Simulation summary

Al4CuPd3La2 (space group P-4m2, tetragonal) by rMS-RPBEl (remark: doubtful: it includes the strain energy of another functional's geometry) -> ΔEf -0.78 eV atom⁻¹
Au2VTi3 (space group Cm, monoclinic) by DFT-PBEsol -> ΔEf -0.25 eV atom⁻¹
Pd3Ca4Ge (space group Pmm2, orthorhombic) by DFT-r2SCAN -> ΔEf -0.68 eV atom⁻¹
MnTl2F5 (space group P4/mmm, tetragonal) by r²SCAN+U -> ΔEf -2.40 eV atom⁻¹
InCu6Pt (space group P-6m2, hexagonal) by TPSS (remark: doubtful: it includes the strain energy of another functional's geometry) -> ΔEf -0.06 eV atom⁻¹
Cu2Mo (space group P4/mmm, tetragonal) by DFT-HSE06 (remark: doubtful: it includes the strain energy of another functional's geometry) -> ΔEf 0.94 eV atom⁻¹
NbZr5C2N4 (space group Amm2, orthorhombic) by DFT-r2SCAN -> ΔEf -1.15 eV atom⁻¹
thortveitite (scandium disilicate) by DFT-r2SCAN -> ΔEf -3.44 eV atom⁻¹
Hf4AlN2S (space group P-6m2, hexagonal) by DFT-r2SCAN -> ΔEf -1.40 eV atom⁻¹
BiTa7P (space group C2/m, monoclinic) by r²SCAN+rVV10 -> ΔEf -0.26 eV atom⁻¹
trivanadium tetrasulfide (space group C2/m, monoclinic) by TM (remark: doubtful: it includes the strain energy of another functional's geometry) -> ΔEf -1.14 eV atom⁻¹
KAuTe (space group P63/mmc) by mBEEF -> ΔEf -0.86 eV atom⁻¹